Crystal  Space group  Theory  Remark  Result
B2 YRh  #221  DFT-HSE06  -  cell volume 39.92 Å³; number of atoms in the cell 2
Cs2HgSe2  C2/m  DFT-PBEsol  -  cell volume 420.7 Å³; number of atoms in the cell 10
SrCa3Pd4Cu2Ge6  Cm  DFT-HSE06  -  cell volume 644.2 Å³; number of formula units Z 2
orthoferrite SmFeO₃  -  DFT-HSE06  -  cell volume (20 atoms) 232.2 Å³; volume per atom 11.61 Å³
Ag₅Zn₃  #38  DFT-r2SCAN  -  cell volume (Z = 2) 257.5 Å³; volume per atom 16.09 Å³
GeScGaS₄  #119  PET-MAD-S 1.6 (machine-learned potential)  -  cell volume 273.5 Å³; number of atoms in the cell 14
Bi6TeO12  R-3  DFT-r2SCAN  -  cell volume (hexagonal axes, 57 atoms) 892.1 Å³
Mg₈SeTe₇  #25  PET-OMat-S (machine-learned potential)  -  cell volume 536.0 Å³; number of formula units Z 1
Zn₇S₃SeTe₃  #160  DFT-r2SCAN  -  cell volume (hexagonal axes) 824.3 Å³; number of atoms in the cell 42
Co2AuO4H  R-3m  r²SCAN+U  -  cell volume (hexagonal axes, Z = 3) 222.7 Å³
Ti₅Ta₄Pt  #123  DFT-r2SCAN  -  cell volume (10 atoms) 170.1 Å³
TiCu  #187  DFT-PBEsol  -  cell volume 27.51 Å³; number of atoms in the cell 2
Li₃LuBi₂  #164  DFT-r2SCAN  -  cell volume 132.3 Å³; number of atoms in the cell 6
AgSbS₂  #148  DFT-PBEsol  -  cell volume (hexagonal axes, 72 atoms) 1564 Å³
PdPt3Te5Se3  R3  DFT (LDA)  -  cell volume (hexagonal axes) 778.3 Å³; number of formula units Z 3
Zn₃P₂S₈  #118  revPBE  -  cell volume (Z = 2) 601.9 Å³
Cd₃Mo(H₂PO₃)₈·4H₂O  #1  r²SCAN+rVV10  -  cell volume 649.6 Å³; number of formula units Z 1; volume per atom 10.15 Å³
Mo₃Zn₂C  #213  DFT-r2SCAN  -  cell volume (Z = 4) 316.1 Å³
MgSc₂Fe  #123  DFT-HSE06  -  cell volume 76.97 Å³; number of atoms in the cell 4
CdZnGa4O8  F-43m  DFT-PBEsol  -  cell volume (56 atoms) 614.8 Å³; volume per atom 10.98 Å³
AuCu₅Sn₂  #139  PBEsol+D3(BJ)  -  cell volume (16 atoms) 225.8 Å³
Zr₃Nb₃Ir₂  #25  CHGNet 0.3.0 (machine-learned potential)  -  cell volume (8 atoms) 149.0 Å³
Ta₄CN  #164  r²SCAN+rVV10  -  cell volume (6 atoms) 80.94 Å³
Pd5InSe2  I4/mmm  DFT-r2SCAN  -  cell volume 303.4 Å³; number of formula units Z 2
WMoO₆  #225  DFT-r2SCAN  -  cell volume 439.2 Å³; number of formula units Z 4
LaRhAl₄Si₂  #123  mBEEF  -  cell volume 142.4 Å³; number of formula units Z 1
rutile VO₂  -  SevenNet-l3i5 (machine-learned potential)  doubtful: it relaxed to a cell whose proportions differ from the given one's by over 8%  cell volume (Z = 2) 61.86 Å³
Sr₆SSe₃Te₂  #12  DFT-PBEsol  -  cell volume (Z = 2) 753.4 Å³; volume per atom 31.39 Å³
Cu2SiSe3  Imm2  DFT-r2SCAN  -  cell volume (Z = 2) 248.6 Å³
AgRuF₈  #129  DFT-PBE  -  cell volume 431.2 Å³; number of formula units Z 2
C15 YFe2  Fd-3m  DFT-r2SCAN  -  cell volume 398.6 Å³; number of atoms in the cell 24
YLu₅WO₁₂  #1  DFT-r2SCAN  -  cell volume (19 atoms) 244.9 Å³; volume per atom 12.89 Å³